Calculated properties

According to PBEsol, YCoGe [P6_3/mmc, No. 194] has a conventional cell volume (6 atoms) of 104.5 Å³. According to PBE, LaPt5 [P6/mmm, No. 191] has a conventional cell volume of 114.6 Å³ and a number of atoms in the cell of 6. At the PET-OMAD-S (machine-learned potential) level, La8Bi2AsP3Te2 [C2/m, No. 12] shows a conventional cell volume (Z = 2) of 981.3 Å³ and a volume per atom of 30.67 Å³. According to r2SCAN+U, at 300 K with vibrations, Mn3Al2Si3O12 garnet has a conventional cell volume of 1590 Å³, a number of atoms in the cell of 160 and a volume per atom of 9.940 Å³.